Calculated properties

We ran r²SCAN+rVV10 shifted to the HSE06 gap on RbGdSe2 (rubidium gadolinium selenide) (P63/mmc, hexagonal) and found that its refractive index at 589 nm (E ⊥ c) is 2.49 and its index of refraction along c at a wavelength of 589 nm is 2.34. We ran r²SCAN shifted to the HSE06 gap on TcOF3 (P212121) and found that its index of refraction along a at a wavelength of 589 nm is 2.40, its refractive index for 589 nm light polarised parallel to the b-axis is 2.12 and its index of refraction along c at a wavelength of 589 nm is 2.44.